Calculated properties

r2SCAN run on MgZnSeS (R3m, no. 160), calculated at 600 K finished: lattice thermal conductivity κL in the a direction = 8.1 W/(m·K), κ_lat (b axis) = 8.1 W/(m·K), lattice thermal conductivity along the c axis = 6.1 W/(m·K)
r2SCAN run on TeO3 (Pnma), at 600 K finished: lattice component of thermal conductivity (κl) = 19 W/(m·K), isotopically pure κph = 19 W/(m·K), phonon thermal conductivity for a grain size of 100 nm = 13 W/(m·K), thermal diffusivity of the lattice = 5.8 mm²/s, constant-volume volumetric heat capacity ρc_v = 3.18 MJ/(m³ K), mode-heat-capacity-weighted average anharmonic linewidth as a percentage of frequency = 1.8
r2SCAN run on In2S3 (R-3c), at 600 K finished: lattice thermal conductivity κL in the a direction = 1.8 W/(m·K), κ_lat (b axis) = 1.8 W/(m·K), lattice thermal conductivity along the c axis = 2.2 W/(m·K)
r2SCAN run on Gd2WO6 (P2_12_12_1, no. 19), calculated at 300 K finished: lattice component of thermal conductivity (κl) = 3.1 W/(m·K), isotopically pure κph = 3.1 W/(m·K), phonon thermal conductivity for a grain size of 100 nm = 2.1 W/(m·K), thermal diffusivity of the lattice = 1.3 mm²/s, constant-volume volumetric heat capacity ρc_v = 2.39 MJ/(m³ K), mode-heat-capacity-weighted average anharmonic linewidth as a percentage of frequency = 2.4
r2SCAN run on AlSnSbO6 (P-31c, no. 163), calculated at 600 K finished: lattice thermal conductivity κL in the a direction = 10 W/(m·K), κ_lat (b axis) = 10 W/(m·K), lattice thermal conductivity along the c axis = 11 W/(m·K)
r2SCAN run on Sr3Al2MoO9 (P-3m1), at 300 K finished: lattice component of thermal conductivity (κl) = 8.3 W/(m·K), isotopically pure κph = 8.3 W/(m·K), phonon thermal conductivity for a grain size of 100 nm = 6.3 W/(m·K), thermal diffusivity of the lattice = 3.0 mm²/s, constant-volume volumetric heat capacity ρc_v = 2.79 MJ/(m³ K), mode-heat-capacity-weighted average anharmonic linewidth as a percentage of frequency = 1.9
r2SCAN run on LiMg2ReN4 (Pmn21), at 300 K finished: lattice thermal conductivity κL in the a direction = 14 W/(m·K), κ_lat (b axis) = 15 W/(m·K), lattice thermal conductivity along the c axis = 18 W/(m·K)
r2SCAN run on Pt2GaCrO8 (Cmmm, no. 65), calculated at 600 K (remark: metallic, and in good metals electrons carry most of the heat; the lattice part leaves out scattering by electrons, so may be too high) finished: lattice component of thermal conductivity (κl) = 14 W/(m·K), isotopically pure κph = 14 W/(m·K), phonon thermal conductivity for a grain size of 100 nm = 9.6 W/(m·K), thermal diffusivity of the lattice = 3.9 mm²/s, constant-volume volumetric heat capacity ρc_v = 3.67 MJ/(m³ K), mode-heat-capacity-weighted average anharmonic linewidth as a percentage of frequency = 1.9
r2SCAN run on SrBiO2Cl (Cmcm, no. 63), calculated at 300 K finished: lattice thermal conductivity κL in the a direction = 3.1 W/(m·K), κ_lat (b axis) = 0.98 W/(m·K), lattice thermal conductivity along the c axis = 5.0 W/(m·K)
r2SCAN run on gallium niobate (Pnc2, no. 30), calculated at 600 K finished: lattice component of thermal conductivity (κl) = 3.0 W/(m·K), isotopically pure κph = 3.0 W/(m·K), phonon thermal conductivity for a grain size of 100 nm = 2.6 W/(m·K), thermal diffusivity of the lattice = 0.84 mm²/s, constant-volume volumetric heat capacity ρc_v = 3.57 MJ/(m³ K), mode-heat-capacity-weighted average anharmonic linewidth as a percentage of frequency = 6.8
r2SCAN run on Sm2Sn2O7 (Fd-3m), at 600 K finished: lattice component of thermal conductivity (κl) = 2.7 W/(m·K), isotopically pure κph = 2.7 W/(m·K), phonon thermal conductivity for a grain size of 100 nm = 2.0 W/(m·K), thermal diffusivity of the lattice = 0.91 mm²/s, constant-volume volumetric heat capacity ρc_v = 2.92 MJ/(m³ K), mode-heat-capacity-weighted average anharmonic linewidth as a percentage of frequency = 6.4
r2SCAN run on Ba6Re2ON6 (R-3, no. 148), calculated at 300 K (remark: metallic, and in good metals electrons carry most of the heat; the lattice part leaves out scattering by electrons, so may be too high) finished: lattice thermal conductivity κL in the a direction = 1.8 W/(m·K), κ_lat (b axis) = 1.8 W/(m·K), lattice thermal conductivity along the c axis = 1.2 W/(m·K)
r2SCAN run on tetragonal perovskite PTO, calculated at 300 K finished: lattice component of thermal conductivity (κl) = 5.7 W/(m·K), isotopically pure κph = 5.7 W/(m·K), phonon thermal conductivity for a grain size of 100 nm = 4.1 W/(m·K), thermal diffusivity of the lattice = 2.3 mm²/s, constant-volume volumetric heat capacity ρc_v = 2.53 MJ/(m³ K), mode-heat-capacity-weighted average anharmonic linewidth as a percentage of frequency = 3.5 [measured: thermal conductivity = 2 W/(m K) (single crystal)]
r²SCAN+U run on BiMnWO6 (Cc, no. 9), calculated at 600 K finished: lattice component of thermal conductivity (κl) = 1.4 W/(m·K), isotopically pure κph = 1.4 W/(m·K), phonon thermal conductivity for a grain size of 100 nm = 1.3 W/(m·K), thermal diffusivity of the lattice = 0.47 mm²/s, constant-volume volumetric heat capacity ρc_v = 2.95 MJ/(m³ K), mode-heat-capacity-weighted average anharmonic linewidth as a percentage of frequency = 8.0
r2SCAN run on Y(CN2)F (Cmcm), at 300 K finished: lattice component of thermal conductivity (κl) = 7.0 W/(m·K), isotopically pure κph = 7.0 W/(m·K), phonon thermal conductivity for a grain size of 100 nm = 5.3 W/(m·K), thermal diffusivity of the lattice = 2.8 mm²/s, constant-volume volumetric heat capacity ρc_v = 2.47 MJ/(m³ K), mode-heat-capacity-weighted average anharmonic linewidth as a percentage of frequency = 1.8
r²SCAN+rVV10 run on CsPrZnTe3 (Cmcm, no. 63), calculated at 300 K finished: lattice component of thermal conductivity (κl) = 0.89 W/(m·K), isotopically pure κph = 0.90 W/(m·K), phonon thermal conductivity for a grain size of 100 nm = 0.76 W/(m·K), thermal diffusivity of the lattice = 0.83 mm²/s, constant-volume volumetric heat capacity ρc_v = 1.08 MJ/(m³ K), mode-heat-capacity-weighted average anharmonic linewidth as a percentage of frequency = 3.1